We ran DFT (r2SCAN) on Ni3Co2 (I4/mmm) and found that its interband contribution to ε_2 at 0.5 eV is 68, its interband contribution to ε_2 at 0.75 eV is 44, its interband contribution to ε_2 at 1 eV is 34, its interband contribution to ε_2 at 1.25 eV is 27, its interband contribution to ε_2 at 1.5 eV is 26 and its interband contribution to ε_2 at 2 eV is 23.

When Ga4CuPt3Sr2 (P-4m2) is calculated with DFT (r2SCAN), the interband contribution to ε_2 at 3 eV is 6.2 and the interband contribution to ε_2 at 5 eV is 5.0.

We ran DFT (r2SCAN) on La2RhIrP2O2 (P-4m2) and found that its interband contribution to ε_2 at 3 eV is 7.9 and its interband contribution to ε_2 at 5 eV is 4.6.

We ran DFT (r2SCAN) on ScPd8Sn2 (Immm) and found that its interband contribution to ε_2 at 3 eV is 12 and its interband contribution to ε_2 at 5 eV is 6.0.

When Sn4IrMg (I4/mcm) is calculated with DFT (r2SCAN), the interband contribution to ε_2 at 0.5 eV is 61, the interband contribution to ε_2 at 0.75 eV is 41, the interband contribution to ε_2 at 1 eV is 35, the interband contribution to ε_2 at 1.25 eV is 32, the interband contribution to ε_2 at 1.5 eV is 28 and the interband contribution to ε_2 at 2 eV is 25.

When Pd2Ta3 (I4/mmm) is calculated with DFT (r2SCAN), the interband contribution to ε_2 at 0.5 eV is 51, the interband contribution to ε_2 at 0.75 eV is 47, the interband contribution to ε_2 at 1 eV is 33, the interband contribution to ε_2 at 1.25 eV is 26, the interband contribution to ε_2 at 1.5 eV is 17 and the interband contribution to ε_2 at 2 eV is 18.

We ran DFT (r2SCAN) on Ir2Rh3Ca2B4 (Fmmm) and found that its interband contribution to ε_2 at 3 eV is 11 and its interband contribution to ε_2 at 5 eV is 7.8.

We ran DFT (r2SCAN) on Ni2ZrB2 (I4/mmm) and found that its interband contribution to ε_2 at 0.5 eV is 68, its interband contribution to ε_2 at 0.75 eV is 62, its interband contribution to ε_2 at 1 eV is 46, its interband contribution to ε_2 at 1.25 eV is 29, its interband contribution to ε_2 at 1.5 eV is 21 and its interband contribution to ε_2 at 2 eV is 16.